According to HISS+SOC, the (110) Rb3CoH6 surface [Fm-3m] (film thickness 6.0 Å) has a surface electron affinity (EA) of 1.1 eV.
According to r2SCAN meta-GGA, cubic Hf3N4 [I-43d] (remark: signs depend on the cell's orientation) has a piezoelectric modulus d14 of -10.2 pC/N.
According to r2SCAN meta-GGA, Ti2Pd2Zn3 [C2/m] has a C44 of 34.1 GPa, a C55 of 41.2 GPa, a C66 of 65.4 GPa, a C15 of -12.0 GPa, a C25 of 23.4 GPa and a C35 of 8.2 GPa.
According to r2SCAN meta-GGA, MgNbIrZn [F-43m] has a mean atomic volume of 15 Å³ per atom.